NbSnBi (space group Cc) / PET-OMat-S (machine-learned potential) / cell volume (Z = 8) 574.2 Å³
KBiHf2O6 (space group R3) / HSE06 / cell volume (hexagonal axes, Z = 3) 418.6 Å³
Li2B2S5 (space group Cmcm) / PBE / cell volume (Z = 4) 739.8 Å³
Sc2SbSe (space group R-3m) / HSE06 / cell volume (hexagonal axes, 12 atoms) 271.1 Å³ / volume per atom 22.59 Å³
CrCu3 (space group Pm-3m) / r²SCAN (remark: not the ground state) / cell volume (4 atoms) 50.40 Å³
Hf2GeSiO8 (space group I-4) / SevenNet-0 (machine-learned potential) / cell volume (24 atoms) 244.5 Å³
YSc2GaC (space group P4/mmm) / r²SCAN / cell volume (5 atoms) 97.63 Å³
Y2TiAl (space group Pmma) / r²SCAN / cell volume (Z = 2) 199.4 Å³
orthorhombic iridium monosilicide / r²SCAN / cell volume 113.0 Å³ / number of formula units Z 4
Mn2NiAuSb2 (space group R3m) / PBEsol / cell volume (hexagonal axes, 18 atoms) 338.9 Å³
Ta3As2Se (space group P-62m) / r2SCAN+rVV10 / cell volume 103.6 Å³ / number of formula units Z 1 / volume per atom 17.26 Å³
magnesium aluminum oxide spinel (space group Fd-3m) / PBE / cell volume (Z = 8) 544.9 Å³
Sc2TeSe2 (space group Immm) / HSE06+D3 / cell volume 251.8 Å³ / number of formula units Z 2 / volume per atom 25.18 Å³
LaCuO3 (space group R-3c) / PBEsol / cell volume (hexagonal axes) 339.0 Å³ / number of formula units Z 6
Eu2SeAt2 (space group R-3m) / r2SCAN+rVV10 / cell volume (hexagonal axes) 568.0 Å³ / number of formula units Z 3
CdZnSSe (space group P3m1) / PBE / cell volume 99.62 Å³ / number of atoms in the cell 4